## CaLaMg2Ni (P4/mmm)
r²SCAN results
electronic DOS at the Fermi energy: 0.51 per eV per atom

## Na3NpSn2Se6 (C2/m)
r²SCAN+rVV10 results
electronic DOS at the Fermi energy: 0.32 per eV per atom

## TmCrB4 (Pbam, No. 55)
r²SCAN results
electronic DOS at the Fermi energy: 0.034 per eV per atom

## Cu2PtGa (Pmmn)
r²SCAN results
electronic DOS at the Fermi energy: 0.28 per eV per atom

## Zr$_{5}$Pt (P4/mmm, no. 123)
r²SCAN results
electronic DOS at the Fermi energy: 1.09 per eV per atom

## MgSc$_{8}$S$_{4}$ (I4/m, no. 87)
r²SCAN results
electronic DOS at the Fermi energy: 0.63 per eV per atom

## Ca5Al4 (C2/m)
r²SCAN results
electronic DOS at the Fermi energy: 0.61 per eV per atom

## MnFeOTe (P21/m)
r²SCAN results
electronic DOS at the Fermi energy: 0.28 per eV per atom

## Ga$_{5}$P$_{3}$Te$_{3}$ (Pmm2, no. 25)
r²SCAN+rVV10 results
electronic DOS at the Fermi energy: 0.025 per eV per atom

## Hf$_{2}$Ni$_{2}$Si$_{3}$ (Cmcm, no. 63)
r²SCAN results
electronic DOS at the Fermi energy: 0.36 per eV per atom

## Ta$_{3}$Nb$_{2}$W$_{3}$ (Immm, no. 71)
r²SCAN results
electronic DOS at the Fermi energy: 0.85 per eV per atom

## Ba3Pt3Ga8 (Immm)
r²SCAN results
electronic DOS at the Fermi energy: 0.26 per eV per atom

## YRhAl$_{11}$ (C2/m, no. 12)
r²SCAN results
electronic DOS at the Fermi energy: 0.39 per eV per atom

## Ca$_{3}$Pd$_{2}$Zn$_{3}$ (Cmcm, no. 63)
r²SCAN results
electronic DOS at the Fermi energy: 0.47 per eV per atom

## Ti$_{6}$NiS$_{2}$ (P-62m, no. 189)
r²SCAN results
electronic DOS at the Fermi energy: 0.46 per eV per atom

## Ru6Al5Si (Cmmm)
r²SCAN results
electronic DOS at the Fermi energy: 0.69 per eV per atom

## ZrRhPtZn (I-4m2)
r²SCAN results
electronic DOS at the Fermi energy: 0.29 per eV per atom

## V$_{2}$W$_{3}$Cr$_{2}$ (R-3m, no. 166)
r²SCAN results
electronic DOS at the Fermi energy: 0.41 per eV per atom

## V$_{3}$Ir$_{3}$Pt$_{2}$ (Immm, no. 71)
r²SCAN results
electronic DOS at the Fermi energy: 0.66 per eV per atom

## Mg$_{3}$Rh$_{2}$Cu (P4/mmm, no. 123)
r²SCAN results
electronic DOS at the Fermi energy: 0.32 per eV per atom

## Sr$_{2}$Cu$_{3}$SnGe$_{4}$ (P-4m2, no. 115)
r²SCAN results
electronic DOS at the Fermi energy: 0.35 per eV per atom

## YSc$_{2}$Zn$_{2}$ (Cmcm, no. 63)
r²SCAN results
electronic DOS at the Fermi energy: 0.96 per eV per atom

## Y5IrPd4 (P4/mmm)
r²SCAN results
electronic DOS at the Fermi energy: 0.55 per eV per atom

## RbNaIn4 (P6/mmm)
r²SCAN results
electronic DOS at the Fermi energy: 0.31 per eV per atom